First-principles data

With r²SCAN+rVV10, we obtain for orthorhombic Br2ORu (space group Immm, no. 71) a B_0 of 51 GPa.
Calculations on tetragonal AgAu2Pd (space group P4/mmm, no. 123) with r2SCAN yield a B_0 of 147 GPa.